DFT results

| compound | space group | functional | remark | result |
|---|---|---|---|---|
| SeS | C2 | r²SCAN+rVV10 | - | unit cell volume (24 atoms) 618.2 Å³; volume per atom 25.76 Å³ |
| AgCsS | P4/nmm | DFT-r2SCAN | - | unit cell volume 168.9 Å³; number of atoms in the cell 6 |
| antimonselite (antimony triselenide) | - | revPBE | it relaxed far from the starting structure | unit cell volume 822.0 Å³; number of formula units Z 4 |
| WTiTa$_{2}$Si$_{4}$ | Pmm2 | OFR2 | - | unit cell volume (Z = 1) 121.4 Å³ |
| AsNS$_{2}$Cl$_{6}$ | Immm | PET-OMAD-S+D3(BJ) (machine-learned potential) | - | unit cell volume 441.5 Å³; number of atoms in the cell 20 |
| NdAlO3 | R-3c | MACE-MPA-0 (machine-learned potential) | - | unit cell volume (hexagonal axes) 326.0 Å³; number of formula units Z 6; volume per atom 10.87 Å³ |
| CuPt$_{4}$Ti | F$\bar{4}$3m | DFT-r2SCAN | - | unit cell volume 389.2 Å³; number of formula units Z 4 |
| InCuGd | P$\bar{6}$2m | SevenNet-l3i5 (machine-learned potential) | - | unit cell volume (Z = 3) 195.5 Å³; volume per atom 21.73 Å³ |